Computed values

Mg3Zn2S4Te [No. 1]
functional: HSE06
remark: doubtful: it includes the strain energy of another functional's geometry
ΔE_mix vs. I-4 Zn5S4Te and I-4 Mg5S4Te: 15.75 meV/atom